With DFT (PBEsol), we obtain for PbSnO2Se (I4mm) a unit cell volume of 174.8 Å³ and a number of atoms in the cell of 10. Calculations on HfNbS3 (C2/m, no. 12) with r2SCAN meta-GGA yield a unit cell volume of 386.0 Å³, a number of atoms in the cell of 20 and a volume per atom of 19.30 Å³. Calculations on half-Heusler LuPtBi with DFT (PBEsol) yield a unit-cell volume (Z = 4) of 284.8 Å³ and a volume per atom of 23.74 Å³. With HSE06+D3, we obtain for NaInTe2 (I4/mcm, no. 140) a cell volume (Z = 4) of 456.2 Å³. With DFT (PBE), we obtain for YScAl2N4 (Cm, no. 8) a unit cell volume (16 atoms) of 178.5 Å³ and a volume per atom of 11.16 Å³. Calculations on CsRbLi4Bi2 (Pmm2) with r2SCAN meta-GGA yield a unit cell volume (8 atoms) of 261.3 Å³ and a volume per atom of 32.66 Å³. Calculations on SrSiTeO6 (P-31c, no. 163) with r2SCAN meta-GGA yield a cell volume V (18 atoms) of 230.9 Å³. Calculations on ZnGa2Se4 (Fd-3m) with PET-OMat-S (machine-learned potential) yield a volume of the conventional unit cell (56 atoms) of 1273 Å³.